Computed values

| Formula | Symmetry | Theory | Result |
|---|---|---|---|
| NpBrClF | R3m | r²SCAN+rVV10 | EFG Vzz (Br) 0.52 ×10²¹ V/m²; Br-site field-gradient asymmetry parameter 0.00; absolute value of the nuclear quadrupole coupling constant of bromine 3.91 MHz; maximum bromine nuclear quadrupole resonance (NQR) frequency 1.95 MHz; EFG Vzz (Cl) -0.028 ×10²¹ V/m²; Cl-site field-gradient asymmetry parameter 0.00 |
| Sr2Pd6InP | Pmmn | r2SCAN | EFG Vzz (Sr) 0.29 ×10²¹ V/m²; Sr-site field-gradient asymmetry parameter 0.69; absolute value of the nuclear quadrupole coupling constant of strontium 2.14 MHz; maximum strontium nuclear quadrupole resonance (NQR) frequency 0.343 MHz; EFG Vzz (In) -25.0 ×10²¹ V/m²; In-site field-gradient asymmetry parameter 0.01 |
| Ni2NbSb | P63/mmc | r2SCAN | EFG Vzz (Ni) -0.64 ×10²¹ V/m²; Ni-site field-gradient asymmetry parameter 0.00; absolute value of the nuclear quadrupole coupling constant of nickel 2.49 MHz; maximum nickel nuclear quadrupole resonance (NQR) frequency 1.25 MHz; EFG Vzz (Nb) -3.01 ×10²¹ V/m²; Nb-site field-gradient asymmetry parameter 0.00 |
| Ba6Sc2Al4O15 | P2/c | r2SCAN | EFG Vzz (Sc) 5.10 ×10²¹ V/m²; Sc-site field-gradient asymmetry parameter 0.25; absolute value of the nuclear quadrupole coupling constant of scandium 27.1 MHz; maximum scandium nuclear quadrupole resonance (NQR) frequency 5.78 MHz |
| Zr2GeTe | R3m | r2SCAN | EFG Vzz (Ge) 3.43 ×10²¹ V/m²; Ge-site field-gradient asymmetry parameter 0.00; absolute value of the nuclear quadrupole coupling constant of germanium 16.3 MHz; maximum germanium nuclear quadrupole resonance (NQR) frequency 2.71 MHz; EFG Vzz (Te) 5.26 ×10²¹ V/m²; Te-site field-gradient asymmetry parameter 0.00 |
| Y2RuGa | P4/mmm | r2SCAN | EFG Vzz (Ga) -0.49 ×10²¹ V/m²; Ga-site field-gradient asymmetry parameter 0.00; absolute value of the nuclear quadrupole coupling constant of gallium 2.01 MHz; maximum gallium nuclear quadrupole resonance (NQR) frequency 1.01 MHz |
| Sc2RhSn6 | Cmmm | r2SCAN | EFG Vzz (Sc) -0.85 ×10²¹ V/m²; Sc-site field-gradient asymmetry parameter 0.30; absolute value of the nuclear quadrupole coupling constant of scandium 4.50 MHz; maximum scandium nuclear quadrupole resonance (NQR) frequency 0.957 MHz |
| Cs3CePa3Se8 | R-3m | r²SCAN+rVV10 | EFG Vzz (Cs) -11.4 ×10²¹ V/m²; Cs-site field-gradient asymmetry parameter 0.57; absolute value of the nuclear quadrupole coupling constant of cesium 0.945 MHz; maximum cesium nuclear quadrupole resonance (NQR) frequency 0.196 MHz |
| YGaS3 | Ama2 | r²SCAN+rVV10 | EFG Vzz (Y) 2.58 ×10²¹ V/m²; Y-site field-gradient asymmetry parameter 0.49; EFG Vzz (Ga) 4.50 ×10²¹ V/m²; Ga-site field-gradient asymmetry parameter 0.46; absolute value of the nuclear quadrupole coupling constant of gallium 18.6 MHz; maximum gallium nuclear quadrupole resonance (NQR) frequency 9.63 MHz |
| Y4Pt3Ag | R-3m | r2SCAN | EFG Vzz (Ag) -1.87 ×10²¹ V/m²; Ag-site field-gradient asymmetry parameter 0.00 |
| LiCeZrN3 | P21/m | r2SCAN | EFG Vzz (Li) -0.26 ×10²¹ V/m²; Li-site field-gradient asymmetry parameter 0.21; absolute value of the nuclear quadrupole coupling constant of lithium 0.248 MHz; maximum lithium nuclear quadrupole resonance (NQR) frequency 0.125 MHz; EFG Vzz (Ce) 20.8 ×10²¹ V/m²; Ce-site field-gradient asymmetry parameter 0.86 |
| Sr2FeAlO6 | P4/mmm | r²SCAN+U | EFG Vzz (Al) 1.81 ×10²¹ V/m²; Al-site field-gradient asymmetry parameter 0.00; absolute value of the nuclear quadrupole coupling constant of aluminum 6.42 MHz; maximum aluminum nuclear quadrupole resonance (NQR) frequency 1.92 MHz |
| Ag2Sn3I8 | C2/m | r²SCAN+rVV10 | EFG Vzz (Ag) 12.8 ×10²¹ V/m²; Ag-site field-gradient asymmetry parameter 0.02 |
| Sr6Ag2NS | P21/c | r²SCAN+rVV10 | EFG Vzz (S) -0.48 ×10²¹ V/m²; S-site field-gradient asymmetry parameter 0.60; absolute value of the nuclear quadrupole coupling constant of sulfur 0.808 MHz; maximum sulfur nuclear quadrupole resonance (NQR) frequency 0.427 MHz |
| La2Ir3Ge | R-3m | r2SCAN | EFG Vzz (La) 7.29 ×10²¹ V/m²; La-site field-gradient asymmetry parameter 0.00; absolute value of the nuclear quadrupole coupling constant of lanthanum 36.3 MHz; maximum lanthanum nuclear quadrupole resonance (NQR) frequency 7.78 MHz; Ge-site field-gradient asymmetry parameter 0.00 |
| LaCuSn3 | Cmmm | r2SCAN | EFG Vzz (La) 1.83 ×10²¹ V/m²; La-site field-gradient asymmetry parameter 0.40; absolute value of the nuclear quadrupole coupling constant of lanthanum 9.13 MHz; maximum lanthanum nuclear quadrupole resonance (NQR) frequency 1.92 MHz; EFG Vzz (Cu) 0.70 ×10²¹ V/m²; Cu-site field-gradient asymmetry parameter 0.67 |
| TbPdAs | Pnma | r2SCAN | EFG Vzz (As) 11.6 ×10²¹ V/m²; As-site field-gradient asymmetry parameter 0.36; absolute value of the nuclear quadrupole coupling constant of arsenic 87.0 MHz; maximum arsenic nuclear quadrupole resonance (NQR) frequency 44.4 MHz |
| YRuB2 | Pnma | r2SCAN | EFG Vzz (Y) 4.09 ×10²¹ V/m²; Y-site field-gradient asymmetry parameter 0.46; EFG Vzz (Ru) 6.13 ×10²¹ V/m²; Ru-site field-gradient asymmetry parameter 0.85; absolute value of the nuclear quadrupole coupling constant of ruthenium 68.2 MHz; maximum ruthenium nuclear quadrupole resonance (NQR) frequency 18.5 MHz |
| YNiIn6 | P4/mmm | r2SCAN | EFG Vzz (Y) 5.56 ×10²¹ V/m²; Y-site field-gradient asymmetry parameter 0.00; EFG Vzz (Ni) 0.61 ×10²¹ V/m²; Ni-site field-gradient asymmetry parameter 0.00; absolute value of the nuclear quadrupole coupling constant of nickel 2.38 MHz; maximum nickel nuclear quadrupole resonance (NQR) frequency 1.19 MHz |
| CrNiB | C2/m | r2SCAN | EFG Vzz (Cr) -1.05 ×10²¹ V/m²; Cr-site field-gradient asymmetry parameter 0.15; absolute value of the nuclear quadrupole coupling constant of chromium 3.80 MHz; maximum chromium nuclear quadrupole resonance (NQR) frequency 1.91 MHz; EFG Vzz (Ni) -1.67 ×10²¹ V/m²; Ni-site field-gradient asymmetry parameter 0.31 |
| Ti4Nb4Ir | I4/mmm | r2SCAN | EFG Vzz (Ti) 1.10 ×10²¹ V/m²; Ti-site field-gradient asymmetry parameter 0.31; absolute value of the nuclear quadrupole coupling constant of titanium 6.60 MHz; maximum titanium nuclear quadrupole resonance (NQR) frequency 1.40 MHz; EFG Vzz (Nb) 1.76 ×10²¹ V/m²; Nb-site field-gradient asymmetry parameter 0.96 |
| TlMo3Se3 | P63/m | r2SCAN | EFG Vzz (Se) -7.88 ×10²¹ V/m²; Se-site field-gradient asymmetry parameter 0.73 |
| Y3TiO5(OH)3 | P21/m | r2SCAN | EFG Vzz (Ti) 2.87 ×10²¹ V/m²; Ti-site field-gradient asymmetry parameter 0.50; absolute value of the nuclear quadrupole coupling constant of titanium 17.2 MHz; maximum titanium nuclear quadrupole resonance (NQR) frequency 3.58 MHz |
| CrNiIr2 | I4/mmm | r2SCAN | EFG Vzz (Cr) -3.70 ×10²¹ V/m²; Cr-site field-gradient asymmetry parameter 0.00; absolute value of the nuclear quadrupole coupling constant of chromium 13.4 MHz; maximum chromium nuclear quadrupole resonance (NQR) frequency 6.72 MHz; EFG Vzz (Ni) -2.96 ×10²¹ V/m²; Ni-site field-gradient asymmetry parameter 0.00 |